r2SCAN+rVV10 with HSE06 band edges predicts that I4/mmm Ba2ZrO4(001) on I4/mmm Ca2ZnN2(001) has a valence offset (film less substrate) of -2.49 eV and a conduction offset (film less substrate) of 0.52 eV.
r2SCAN+rVV10 with HSE06 band edges predicts that a rock-salt NdN(100)/monoclinic Lu2WO6(101) junction (remark: 4f levels left out) has a valence offset (film less substrate) of 3.47 eV and a conduction offset (film less substrate) of -0.78 eV.